r²SCAN run on Mo4Zr in I4/m finished: cell volume (10 atoms) = 167.2 Å³
r2SCAN+U run on CoPtRuO6 in P-31c finished: cell volume = 192.2 Å³, number of atoms in the cell = 18, volume per atom = 10.68 Å³
r²SCAN run on YWN3 in C2/c finished: cell volume = 608.0 Å³, number of atoms in the cell = 40, volume per atom = 15.20 Å³
r²SCAN run on Ti5Rh3 in Im-3m finished: cell volume (Z = 2) = 239.0 Å³
PBEsol run on MgLa2CrO6 in R-3 finished: cell volume (hexagonal axes) = 345.7 Å³, number of atoms in the cell = 30, volume per atom = 11.52 Å³
r²SCAN run on WGa2 in I4/mmm finished: cell volume (Z = 2) = 91.20 Å³, volume per atom = 15.20 Å³
r2SCAN+D3(BJ)-ATM run on ScAlPAs in R3m finished: cell volume (hexagonal axes) = 579.7 Å³, number of formula units Z = 6, volume per atom = 24.16 Å³
r²SCAN run on Co3Rh in P63/mmc finished: cell volume = 93.04 Å³, number of atoms in the cell = 8
r2SCAN+rVV10 run on cadmium chloride hydroxide (Cd(OH)Cl) in R3m finished: cell volume (hexagonal axes, Z = 3) = 177.6 Å³
LDA run on niobium mononitride (NbN) in P63mc finished: cell volume (4 atoms) = 50.60 Å³
r²SCAN run on Y3Sc2Rh3 in Cmcm finished: cell volume (32 atoms) = 707.8 Å³, volume per atom = 22.12 Å³
BEEF-vdW run on In4NAs2Sb in I-4 finished: cell volume (Z = 2) = 441.1 Å³
r2SCAN+rVV10 run on YInPo2 in R-3m finished: cell volume (hexagonal axes) = 424.3 Å³, number of atoms in the cell = 12
PBEsol run on Y2Ga3Al3N8 in Pm finished: cell volume = 191.6 Å³, number of formula units Z = 1, volume per atom = 11.97 Å³
PBE+D4 run on Mg4AgAu3 in Im-3m finished: cell volume (16 atoms) = 283.2 Å³
PET-OMat-S (machine-learned potential) run on Fe4Ni in C2/m finished: cell volume (10 atoms) = 115.0 Å³
vdW-DF-cx run on černýite (CCdTS) finished: cell volume = 342.3 Å³, number of atoms in the cell = 16
PBE run on Ta4Ni4Si7 in I4/mmm finished: cell volume = 795.0 Å³, number of formula units Z = 4
LDA run on Sn2SSe in R-3m finished: cell volume (hexagonal axes) = 292.6 Å³, number of atoms in the cell = 12
PET-MAD-S 1.6 (machine-learned potential) run on CaAu2SiS4 in I222 finished: cell volume = 375.8 Å³, number of formula units Z = 2
r²SCAN run on Cr2TiTe4 in Cm finished: cell volume = 354.3 Å³, number of atoms in the cell = 14
r2SCAN+rVV10 run on Sr3Nb4O12 in Im-3 finished: cell volume = 507.3 Å³, number of formula units Z = 2
r²SCAN run on YAlSi in Cmcm finished: cell volume (Z = 4) = 235.0 Å³
MACE-MPA-0 (machine-learned potential) run on Pd2InAl in P4/mmm finished: cell volume = 64.74 Å³, number of formula units Z = 1
PBEsol run on ZrTi3O8 in C222 finished: cell volume (24 atoms) = 289.3 Å³
r²SCAN run on AcPd2Zn2 in I4/mmm finished: cell volume (10 atoms) = 203.7 Å³
r²SCAN run on YTiAl in I4/mmm finished: cell volume (12 atoms) = 273.4 Å³, volume per atom = 22.78 Å³
HSE06 run on Ta2AuAl in P4/mmm finished: cell volume (4 atoms) = 67.14 Å³, volume per atom = 16.79 Å³
PBE+D3(BJ) run on NaH4N3C3O4 in P-1 finished: cell volume (Z = 2) = 296.0 Å³, volume per atom = 9.868 Å³
PET-OMat-S (machine-learned potential) run on ErMnCo4 in F-43m finished: cell volume (Z = 4) = 329.8 Å³, volume per atom = 13.74 Å³
r²SCAN run on SrP2N4 in P6322 finished: cell volume (Z = 2) = 173.7 Å³, volume per atom = 12.41 Å³
PBEsol run on DyHgPb in F-43m finished: cell volume = 341.8 Å³, number of formula units Z = 4